DFT results

When TiPdGe (#189) is calculated with r2SCAN-L, the volume of the unit cell is 141.6 Å³ and the number of atoms in the cell is 9.

We ran r2SCAN meta-GGA on Hf4Os5P3 (#38) and found that its volume of the unit cell is 384.5 Å³ and its number of formula units Z is 2.

We ran PET-OMat-S (machine-learned potential) on Ni3Zn3Al (#166) and found that its volume of the unit cell (hexagonal axes, Z = 3) is 280.5 Å³.

When SnGe4SiN8 (#12) is calculated with PET-OMAD-S (machine-learned potential), the volume of the unit cell is 285.5 Å³ and the number of formula units Z is 2.

We ran vdW-DF2 on chalcopyrite AgGaS2 (I-42d) and found that its volume of the unit cell is 392.6 Å³ and its number of formula units Z is 4.

When ScGaHfO5 (Cmc21) is calculated with r2SCAN meta-GGA, the volume of the unit cell (Z = 4) is 406.1 Å³.

We ran r2SCAN meta-GGA on LiMgSBr (P4/nmm) and found that its volume of the unit cell (8 atoms) is 152.3 Å³.

We ran r2SCAN+rVV10 on Th3SiBi2 (#70) and found that its volume of the unit cell (96 atoms) is 3035 Å³ and its volume per atom is 31.61 Å³.

We ran HSE06 hybrid DFT on K4GaBr5 (I4) and found that its volume of the unit cell (20 atoms) is 724.5 Å³ and its volume per atom is 36.22 Å³.

We ran r2SCAN meta-GGA on SrH4N2 (#141) and found that its volume of the unit cell is 328.8 Å³ and its number of atoms in the cell is 28.

We ran DFT (PBE) on NiAs-type rhodium monotelluride and found that its volume of the unit cell (4 atoms) is 82.39 Å³.

We ran r2SCAN meta-GGA on calcium tellurate (CaTeO4) (#60) and found that its volume of the unit cell is 331.0 Å³ and its number of formula units Z is 4.